First-principles data

Task: estimate the r2SCAN+D3(BJ) result for Sn2CuAu in P-31m.
Answer: unit cell volume (12 atoms) 246.7 Å³ and volume per atom 20.56 Å³

Q: What does r2SCAN meta-GGA give for Zr2Sc3N4 in R-3m?
A: The unit-cell volume (hexagonal axes) is 355.9 Å³ and the number of formula units Z is 3.

Q: What does r2SCAN meta-GGA give for Au5K2P2 in R-3m?
A: The cell volume V (hexagonal axes) is 712.5 Å³ and the number of atoms in the cell is 27.

Q: What does PET-OMAD-S (machine-learned potential) give for Zn2Ca2SiAs in P-6m2?
A: The volume of the unit cell is 124.9 Å³ and the number of formula units Z is 1.

Q: What does r2SCAN meta-GGA give for AgInS2 in P41212?
A: The volume of the conventional unit cell is 413.1 Å³, the number of atoms in the cell is 16 and the volume per atom is 25.82 Å³.

Q: What does r2SCAN+rVV10 give for Bi2Sr9Te6 in P-31m?
A: The volume of the unit cell (17 atoms) is 687.7 Å³.

Q: What does DFT (PBEsol) give for Ti2ZrPb3O9 in Cm?
A: The unit-cell volume is 393.5 Å³, the number of formula units Z is 2 and the volume per atom is 13.12 Å³.

Q: What does PET-MAD-S 1.6 (machine-learned potential) give for Sn2PbSiO8 in Imm2?
A: The cell volume V is 274.9 Å³, the number of formula units Z is 2 and the volume per atom is 11.45 Å³.

Task: estimate the AM05 result for Zr2FeIn in P4/mmm (remark: doubtful: it relaxed to a cell whose proportions differ from the given one's by over 8%).
Answer: conventional cell volume (4 atoms) 73.79 Å³ and volume per atom 18.45 Å³

Q: What does r2SCAN+U give for NaCuO2 (sodium cuprate(III)) in Pmmn?
A: The cell volume V (Z = 2) is 87.84 Å³ and the volume per atom is 10.98 Å³.

Q: What does r2SCAN meta-GGA give for AlAgPr in Pnma?
A: The unit cell volume (Z = 4) is 278.8 Å³.

Task: estimate the PET-OMAD-S (machine-learned potential) result for Ti4CN3 in Cmmm.
Answer: unit cell volume (16 atoms) 150.6 Å³ and volume per atom 9.413 Å³